We ran TPSS on TiCo3 (space group No. 225) and found that its magnetic moment is 4.10 μB per formula unit.

When Y2W2O7 (space group C2/m) is calculated with r²SCAN+U+rVV10 (remark: the magnetic order is undecided), the magnetic moment is 0.00 μB per formula unit.

When CrNbCSi (space group R3m) is calculated with AM05, the magnetic moment is 0.42 μB per formula unit.

When Th2Co17 (space group No. 166) is calculated with PBEsol, the magnetic moment is 23.00 μB per formula unit.

When LiCaCuGeSe4 (space group No. 82) is calculated with r²SCAN, the magnetic moment is 0.00 μB per formula unit.

We ran r²SCAN on LiCa2CuP2 (space group No. 62) and found that its magnetic moment is 0.00 μB per formula unit.

When CaCO3 (space group No. 150) is calculated with PBE, the magnetic moment is 0.00 μB per formula unit.

We ran r²SCANh on La12AuTa3O28 (space group No. 10) and found that its magnetic moment is 0.00 μB per formula unit.